{"formula": "Ba4GeAs4", "sg": "P-43n, cubic", "xc": "r2SCAN+rVV10", "computed E_gap [eV]": 1.12}
{"formula": "Ba7Sb4O (0 1 0) surface", "sg": "C2/m, monoclinic", "case": "8.5 Å thick", "xc": "HISS+SOC", "computed E_gap [eV]": 1.00}
{"formula": "Ba2SrSnO", "sg": "Imma", "xc": "DFT-HSE06", "computed E_gap [eV]": 0.00}
{"formula": "Cs2N3I", "sg": "P4/mbm, tetragonal", "case": "in the Rb2N3I lattice", "xc": "DFT-HSE06", "computed E_gap [eV]": 5.18}
{"formula": "AlTa3(PO4)6", "sg": "R3", "xc": "DFT-r2SCAN", "computed E_gap [eV]": 4.20}
{"formula": "MgCu2In2S5", "sg": "Cc", "xc": "CAM-B3LYP", "computed E_gap [eV]": 4.20}
{"formula": "CaNiRhO4", "sg": "C2/c, monoclinic", "xc": "r2SCAN+U", "computed E_gap [eV]": 0.00}
{"formula": "Sc2Pd2In", "sg": "Immm", "xc": "DFT-r2SCAN", "computed E_gap [eV]": 0.00}
{"formula": "In7PSb6", "sg": "I-4m2, tetragonal", "xc": "DFT-r2SCAN", "remark": "doubtful: the gap is so narrow that the bands may be crossed or inverted", "computed E_gap [eV]": 0.04}
{"formula": "EuPdP (11-20) surface", "sg": "P63/mmc, hexagonal", "case": "8.2 Å thick", "xc": "DFT-HSE06", "computed E_gap [eV]": 0.00}
{"formula": "Mg4PdIn", "sg": "I422, tetragonal", "xc": "HSE12s+SOC", "computed E_gap [eV]": 0.00}
{"formula": "vanadium aluminum carbide MAX phase", "sg": "P63/mmc, hexagonal", "case": "(11-20)-plane biaxial strain: -0.5%", "xc": "DFT-HSE06", "computed E_gap [eV]": 0.00, "lab value": "unstrained V2AlC (MAX phase, P63/mmc): band gap 0 eV (a metal, no gap)"}
{"formula": "SrPbOSe2", "sg": "Pnma, orthorhombic", "xc": "DFT-HSE06", "remark": "doubtful: the gap is so narrow that the bands may be crossed or inverted", "computed E_gap [eV]": 0.09}
{"formula": "Ba4BiAsCl2", "sg": "P2/m, monoclinic", "xc": "DFT-HSE06", "computed E_gap [eV]": 1.20}
{"formula": "PtAlSn", "sg": "F-43m", "xc": "r2SCAN+rVV10", "computed E_gap [eV]": 0.00}
{"formula": "SZO", "sg": "Pnma, orthorhombic", "case": "geometry: r2SCAN", "xc": "B3LYP", "computed E_gap [eV]": 5.68}
{"formula": "Cs2RbNp3O12", "sg": "R-3m", "xc": "DFT-HSE06", "computed E_gap [eV]": 2.76}
{"formula": "Rb2TiWN4", "sg": "I-4", "case": "+2% biaxial strain in the (001) plane, other dimensions held", "xc": "HISS+SOC", "computed E_gap [eV]": 3.12}
{"formula": "Au3PO4", "sg": "I-42m, tetragonal", "xc": "DFT-HSE06", "computed E_gap [eV]": 0.00}
{"formula": "InAl3SbAs3", "sg": "Pm, monoclinic", "xc": "optB88-vdW", "computed E_gap [eV]": 0.61}
{"formula": "InTa3O9", "sg": "P21/m, monoclinic", "xc": "DFT-HSE06", "computed E_gap [eV]": 4.50}
{"formula": "Na2HgCl4", "sg": "Cmmm", "xc": "SCAN", "computed E_gap [eV]": 2.83}
{"formula": "Rb2Li14Hf3O14", "sg": "Immm, orthorhombic", "xc": "DFT-HSE06", "computed E_gap [eV]": 6.37}
{"formula": "CuGaBr4", "sg": "C2, monoclinic", "xc": "evGW0@r2SCAN", "computed E_gap [eV]": 3.84}
{"formula": "Ca16Si3Sb2Te7", "sg": "P1, triclinic", "xc": "DFT-HSE06", "computed E_gap [eV]": 1.60}
{"formula": "Ta2RuNiSn2", "sg": "I-42d, tetragonal", "xc": "DFT-PBEsol", "computed E_gap [eV]": 0.31}
{"formula": "Pt5Al3", "sg": "Cmmm", "xc": "TM", "computed E_gap [eV]": 0.00}
{"formula": "lithium metasilicate", "sg": "Cmc21, orthorhombic", "case": "geometry: r2SCAN", "xc": "B3LYP", "computed E_gap [eV]": 7.58}
{"formula": "Rb3SbF6", "sg": "R3, rhombohedral", "xc": "DFT-r2SCAN", "computed E_gap [eV]": 5.00}
{"formula": "Bi3TeSe6", "sg": "P21/m", "xc": "DFT-HSE06", "computed E_gap [eV]": 0.00}
{"formula": "Pt5PdZn4 (1 1 0) surface", "sg": "P4/mmm, tetragonal", "case": "7.9 Å thick", "xc": "DFT-PBEsol", "computed E_gap [eV]": 0.00}
{"formula": "Nb3TaTiMo2", "sg": "R-3m", "case": "2 + 2 superlattice", "xc": "DFT-HSE06", "computed E_gap [eV]": 0.00}